r2SCAN with spin–orbit coupling run on SrC₂-I, free carriers (electrons) finished: (PF/τ)_max (300 K) = 7.3 ×10¹⁰ W/(m K² s), (PF/τ)_max (600 K) = 20 ×10¹⁰ W/(m K² s), (PF/τ)_max (900 K) = 37 ×10¹⁰ W/(m K² s)
r2SCAN run on MgZnSnO4 (I-42d), (100) surface finished: surface energy = 1.36 J m⁻²
r2SCAN+rVV10 run on C₄H₈Li₂O₈ (P-1) finished: phonon cutoff frequency = 3424 cm^-1, highest LO phonon frequency at Γ = 3424 cm^-1, phonon band centre = 1004 cm^-1, Debye temperature θD from the average phonon frequency = 1927 K, widest gap in the phonon density of states = 1233 cm^-1, zero-point energy correction = 186.8 meV/atom
evGW@r2SCAN run on β-cristobalite SiO₂ (I-42d), Ir(Si), 1 in 16 (remark: doubtful) finished: calculated widest band gap in the vicinity of the Fermi level = 5.637 eV; vs experiment: undoped SiO2 (amorphous, fused silica): band gap = 8.9 eV
r2SCAN run on langasite-type Sr₃Al₃TaSi₂O₁₄, at 600 K finished: median MFP of heat-carrying phonons = 5.4 nm, median group velocity of heat-carrying phonons = 2.7 km/s, median heat-carrier lifetime = 2.2 ps
r2SCAN run on Cd2UOsO8 (Cmmm) finished: electron effective mass along the a axis = 2.0 m₀, me* along b = 3.2 m₀, me*[001] = 3.9 m₀
PET-OMAD-S (machine-learned potential) run on P8 Si3 Sn1 Zn4 (C2) finished: energy of mixing ΔE_mix (reference states: ZnSnP₂ and ZnSiP₂, both in space group I-42d) = 13 meV/atom
r2SCAN+U+rVV10 run on Mn2 O6 Pd1 (P-31m) finished: bandgap pressure coefficient αP = -25.1 meV/GPa, calculated derivative of the band gap with respect to ln V = 1.07 eV, calculated slope of the minimum direct gap vs. ln(V/V0) = 1.31 eV, fractional change in magnetic moment per fractional change in volume = 0.10, B = 42.9 GPa
r2SCAN run on AlRhF6 (R-3), +3% uniaxial strain along [1-100] finished: ε(0) = 5.0
MACE-MPA-0 (machine-learned potential) run on Ga1 Nb5 (P2/m), -0.75% uniaxial strain along [100] finished: frequency of the lowest Γ-point optical mode (negative values denote imaginary frequencies) = 92.42 cm^-1
PBEsol+DMFT run on Hf1 Mn2 Zn3 (P4/mmm) finished: maximum dynamically screened moment of a d shell in the paramagnetic state = 3.073 μ_B, max. d-shell μ_inst = 3.299 μ_B
r2SCAN+rVV10 run on R-3m Sb2Te3(0001) on Cm AlGa3N4(010) [wurtzite (11-20)] finished: ideal work of separation (W_sep) = 0.48 J m⁻², shortest film–substrate distance = 2.87 Å, dipole potential step across the interface = -0.61 eV
HSE06 run on FeMoO4Cl (P4/nmm) finished: optical permittivity ε_opt = 3.89, index of refraction = 1.97, birefringence = 0.061, sub-bandgap reflectance = 0.107, electronic polarizability αe = 13.9 Å³ per formula unit
r2SCAN+rVV10 run on glassy Zr₀.₈₁Sr₀.₁₉O₁.₈₁ (remark: a learned potential made the glass; this method failed its lab check; its conductivities tend to be low) finished: κAF at 300 K = 0.897 W/(m K), thermal diffusivity at 300 K = 0.380 mm²/s
r2SCAN run on La2WO6 (Pmn21) finished: optical permittivity ε_opt = 4.31, ionic dielectric constant = 17.3, index of refraction = 2.08, birefringence = 0.020, sub-bandgap reflectance = 0.122, electronic polarizability αe = 17.0 Å³ per formula unit
PET-MAD-S 1.6 (machine-learned potential) run on Al3 As2 In1 P2 (Cm) finished: volume per atom = 22.9 A^3/atom
r2SCAN+rVV10 run on Rb1 Te2 V1 (C2/c) finished: volume per atom = 36.4 A^3/atom
r2SCAN run on La2 O7 Si2 (P2₁/c) (remark: without LO-TO splitting) finished: highest phonon wavenumber at q = 0 (without LO–TO splitting) = 1062 cm^-1
r2SCAN+rVV10 run on C₄H₈N₆O₂ (P2₁/c) finished: calculated E_gap = 4.66 eV
r2SCAN run on As3 B7 Sb4 (R3), -2.4% biaxial strain in the (0001) plane finished: volume per atom = 15.5 A^3/atom
r2SCAN run on Rh4ZnAl3 (I4/mmm) finished: Im ε_inter at ħω = 0.5 eV = 15, Im ε_inter at ħω = 0.75 eV = 15, Im ε_inter at ħω = 1 eV = 19, Im ε_inter at ħω = 1.25 eV = 22, Im ε_inter at ħω = 1.5 eV = 21, Im ε_inter at ħω = 2 eV = 17
HSE06 run on Cs2 O3 Zr1 (Cmcm) finished: calculated E_gap = 5.40 eV
r2SCAN run on Mo5 N3 Nb1 (P3m1) finished: calculated E_gap = 0.00 eV
r2SCAN run on Ir1 Rh2 (P-3m1) finished: average Bader charge of Rh = 0.04 e, average Bader charge of Ir = -0.07 e
r2SCAN+U shifted to the HSE06 gap run on Cr1 O7 Rb1 V2 (P2/c) finished: direct absorption edge (α = 1 μm⁻¹) = 3.39 eV, calculated absorption onset relative to the band gap = 0.27 eV, direct absorption edge (α = 10 μm⁻¹) = 3.50 eV, α_dir(589 nm) = 0.00 per μm, photovoltaic efficiency limit of a 0.5 μm film from direct optical transitions = 1.7 %
r2SCAN run on Fe7 Ga1 Te8 (C2) finished: shear modulus μ = 10 GPa, Young's modulus = 25 GPa
MACE-MPA-0 (machine-learned potential) run on Mg1 Pt1 Rh1 Sc1 (F-43m) finished: volume per atom = 16.2 A^3/atom
r2SCAN+rVV10 run on defect chalcopyrite HgIn₂Te₄ finished: crystallographic density Dx = 6.33 g/cm^3, ΔE vs. competing phases = -16 meV/atom, cohesive energy Ec = 2.65 eV/atom; vs experiment: density = 6.3 g/cm³ (defect chalcopyrite, structure assignment uncertain)
r2SCAN run on RbScCr2O8 (P-3m1), (10-12) surface, ending in O over O and CrO2 finished: displacement of surface oxygen atoms away from the middle of the slab = -0.22 Å
r2SCAN+U run on Co1 Ge1 O6 Y2 (P2₁/c) finished: elastic constant C11 = 297 GPa, elastic constant C12 = 140 GPa, elastic constant C13 = 128 GPa, elastic constant C22 = 304 GPa, elastic constant C23 = 150 GPa, elastic constant C33 = 273 GPa
r2SCAN+rVV10 run on Pu1 Rb2 Se4 Sn1 (P2/m) finished: spacing between the uppermost valence band and the next one of like spin = 0.00 eV
r2SCAN+rVV10 run on Br9 Cs1 Zr2 (P2/c) finished: Vzz(Cs) = 1.59 ×10²¹ V/m², Cs-site field-gradient asymmetry parameter = 0.08, abs(CQ) for Cs = 0.132 MHz, highest pure quadrupole resonance frequency of cesium = 0.028 MHz, Vzz(Zr) = 1.62 ×10²¹ V/m², Zr-site field-gradient asymmetry parameter = 0.51